Calculated properties

formula & space group & system & method & remark & result \\
\hline
orthorhombic BiInTe(010) surface & #62 & slab thickness = 6.7 Å & DFT-LDA & - & surface ionization energy 4.44 eV \\
orthorhombic PdK$_{2}$Br$_{3}$Cl & #38 & - & PBEsol+DMFT & - & largest lasting moment of a d shell in the paramagnet 0.000 μB; largest instantaneous moment of a d shell 0.803 μB \\
amorphous In$_{24.4}$Ga$_{15.6}$O$_{60}$ & - & - & r²SCAN+rVV10 & a learned potential made the glass & density 6.34 g/cm³ \\
cubic Rh$_{2}$CoO$_{4}$ & #227 & - & r²SCAN+U & - & elastic constant (C11) 272 GPa; elastic constant (C12) 166 GPa; elastic constant (C44) 67.8 GPa \\
ZrAl3-type InPd$_{3}$ & - & -1% isotropic strain within the (001) plane & vdW-DF2 & doubtful: the average over energy may be far from the value at the Fermi level itself, and can even change the other way & density of states within about 0.2 eV of the Fermi level 0.372 states/eV per atom \\
orthorhombic Ga$_{2}$AgCa & #63 & - & r2SCAN meta-GGA & - & colour CIELAB (L*) 82; colour CIELAB (a*) 0.00; colour CIELAB (b*) 4; colour CIELAB (C*) 4 \\
P21/c SrNb2O6(010) on Pnma NdRhO3(100) & - & - & r²SCAN+rVV10 with HSE06 band edges & 4f levels left out & valence offset (film less substrate) -2.15 eV; conduction offset (film less substrate) 0.0991 eV \\
tetragonal InLa & #123 & - & r2SCAN meta-GGA & - & electrons per atom (filled shells, In 5p) 2.0; band centre from the Fermi level (filled shells, In 5p) -1.41 eV \\